First-principles data

With r²SCAN, we obtain for orthorhombic Ni$_3$Rh$_2$Y (space group Cmmm, orthorhombic) a field gradient Vzz (Y) of 5.48 ×10²¹ V/m², a field gradient's asymmetry (Y) of 0.48, a field gradient Vzz (Rh) of -2.86 ×10²¹ V/m² and a field gradient's asymmetry (Rh) of 0.02.

Calculations on monoclinic Cs$_2$GeSe$_4$SnSr (space group Cm, monoclinic) with PBEsol yield a mean electron effective mass of 0.39 m_e.